First-principles data

| formula | space group | case | measured | theory | remark | result |
|---|---|---|---|---|---|---|
| Y5PS5 | C2/m | - | - | r²SCAN | - | nearest neighbours (Y–S) 2.70 Å; nearest neighbours (Y–P) 2.74 Å |
| Sr4CoTaO8 (strontium cobalt tantalum oxide) | Cmmm | at 600 K | - | r2SCAN+U | - | cubic forces at classical thermal displacements percent of harmonic 20; four phonon percent of heat carrying phonons scattering 14; tunnelling percent of conductivity 16 |
| zinc peroxide (ZnO2) | Pa-3 | -4.5% biaxial strain in the (001) plane | - | r²SCAN | - | mean in-plane stress, positive in tension -15.25 GPa |
| LaGaOSe2 | Pca21 | - | - | r2SCAN with spin–orbit coupling | - | undoped Seebeck coefficient with scattering by density of states (900 K) 488 μV/K |
| yttrium tungstate (Y2W3O12) | I4_1/a | - | Y2W3O12 (Pbcn): density 4.4 g/cm³ | r²SCAN | - | density 6.70 g/cm³; cohesive energy 6.73 eV/atom |
| ordered Hf0.5Zr4.5Al | P4/mmm | - | - | r²SCAN | - | elastic constant (C11) 132 GPa; elastic constant (C12) 76.1 GPa; elastic constant (C13) 78.1 GPa; elastic constant (C33) 145 GPa; elastic constant (C44) 65.7 GPa; elastic constant (C66) 73.7 GPa |
| Rb4CdBr6 | R-3c | (01-12) surface, ending in half a plane of Rb over Br, from the bulk band edges | - | r2SCAN+rVV10 | - | surface ionization energy 4.85 eV |
| a-Ca0.6Si0.4O1.4 deposited on monolayer tungsten diselenide | - | - | - | r²SCAN | a learned potential made the glass; this method failed its lab check | insulator density 2.735 g/cm³; insulator's optical permittivity 2.666 |
| magnesium telluride (MgTe) | Fm-3m | - | - | r2SCAN+rVV10 | - | shear modulus 35 GPa; Young's modulus 86 GPa |
| delafossite silver gallium oxide | R-3m | carbon replacing oxygen (C_O) | - | HSE | further charges may be stable | transition level above valence band (0/-1) 1.65 eV; transition level below conduction band (0/-1) 0.37 eV |
| Ca2CrSbO6 | P2_1/m | - | - | r2SCAN+U | - | vibrational free energy (50 K) 67 meV/atom; vibrational free energy (100 K) 66 meV/atom; vibrational free energy (200 K) 58 meV/atom; vibrational free energy (298 K) 44 meV/atom; vibrational free energy (600 K) -38 meV/atom; vibrational free energy (1000 K) -202 meV/atom |
| intermetallic Y2Ru3 | Cmce | - | - | HSE | - | calculated band gap 0.00 eV |
| intermetallic La2Ni4Al3 | Cmce | - | - | r²SCAN | - | interband ε2 (3 eV) 15; interband ε2 (5 eV) 8.8 |
| NaNd(SO4)2 | P-1 | - | - | r²SCAN | - | electron Frohlich coupling 6.03; hole Frohlich coupling 10.5; mean longitudinal polar phonon 52 meV |
| CuAu-ordered copper aluminum diselenide | - | - | - | rVV10 | - | lowest optical phonon at the zone centre (negative if imaginary) 17.08 cm⁻¹ |
| BeGaAlSe4 (beryllium gallium aluminum selenide) | I-4 | +1.6% biaxial strain in the (001) plane | - | B3LYP+SOC | without LO-TO splitting | top optical phonon 460 cm⁻¹ |
| SrTaF7 (strontium tantalum fluoride) | P2_1/m | negative charge carriers (e⁻) | - | HSE06 with spin–orbit coupling | The electrons are so heavy that they may hop rather than move in bands, which the calculation assumes | highest power factor over relaxation time (300 K) 4.4 ×10¹⁰ W/(m K² s); highest power factor over relaxation time (600 K) 3.3 ×10¹⁰ W/(m K² s); highest power factor over relaxation time (900 K) 2.5 ×10¹⁰ W/(m K² s) |
| intermetallic Nb2Pd9Bi | P4/mmm | - | - | r²SCAN | - | mean Bader basin volume (Nb) 12.8 Å³; mean Bader basin volume (Pd) 16.3 Å³; mean Bader basin volume (Bi) 20.4 Å³ |
| AgHgAl2O4 (silver mercury aluminum oxide) | P-6m2 | - | - | rSCAN | doubtful: it includes the strain energy of another functional's geometry | energy of formation -2.16 eV per atom |
| intermetallic CaLaY2 | R-3m | - | - | r²SCAN | - | nearest neighbours (La–Y) 3.64 Å; nearest neighbours (Ca–Ca) 3.70 Å |
| Ca5Ga2As6 (calcium gallium arsenide) | Pbam | - | density 4.11 g/cm³ (orthorhombic, directly measured) | r²SCAN | - | density 4.23 g/cm³; energy above competing phases -16 meV/atom; cohesive energy 3.69 eV/atom |
| Rb3Mn4F12 (rubidium manganese fluoride) | Im-3m | - | - | r2SCAN+U | - | volume 15.1 Å³ per atom |
| TlAsO3 | R-3 | - | - | r2SCAN+rVV10 | - | volume 15.6 Å³ per atom |
| Ca2FeNbO6 (calcium iron niobium oxide) | P2_1/c | - | - | r2SCAN+U | - | energy above hull 0.0 meV/atom; density 4.61 g/cm³ |
| molybdenum sulfide selenide (MoSeS) | P-6m2 | - | - | r2SCAN+rVV10 | - | percent change of axes for 1 percent of volume (a) 0.12; percent change of axes for 1 percent of volume (c) 0.76 |
| P-3m1 AgScSe2(10-10) on R-3c Al6Ge5(11-20) | - | - | - | r2SCAN+rVV10 | - | work of separation 1.49 J/m²; shortest distance across 2.38 Å; interface dipole 0.594 eV |
| CsK2I3 (cesium potassium iodide) | P-3m1 | - | - | r²SCAN | - | highest zone-centre vibration of the computed cell 124.2 cm⁻¹ |
| SrGa2Si2 | P-3m1 | - | - | HSE | - | lowest optical phonon at the zone centre (negative if imaginary) 25.28 cm⁻¹ |
| GaCr2VO6 (gallium chromium vanadium oxide) | R3 | - | - | r2SCAN+U | - | bulk modulus 233 GPa |
| AgGaGeO4 | I-4 | - | - | r²SCAN | without LO-TO splitting | top optical phonon 846 cm⁻¹ |
| TiIrGe | P-6m2 | - | - | r²SCAN | - | resistivity times mean free path, ρλ (in the basal plane) 14.15 10⁻¹⁶ Ω m²; resistivity times mean free path, ρλ (along c) 5.961 10⁻¹⁶ Ω m² |
| ordered Mg0.5Zn0.5O | Pmc2_1 | - | - | r2SCAN shifted to the HSE06 gap | - | onset of direct absorption at 1 per μm 3.89 eV; calculated onset above band gap 0.03 eV; onset of direct absorption at 10 per μm 4.52 eV; direct absorption at 589 nm 0.00 per μm; efficiency of an ideal solar cell 0.5 μm thick by direct absorption 0.1 % |